DFT results

Crystal & Space group & System & Functional & Result \\
\hline
Ba2RuOsO6 & R-3m & - & r2SCAN meta-GGA & energy of formation -2.0 eV/atom \\
GaAlBAs3(100) surface & Imm2 & 9.4 Å film & HISS & surface electron affinity 4.5 eV \\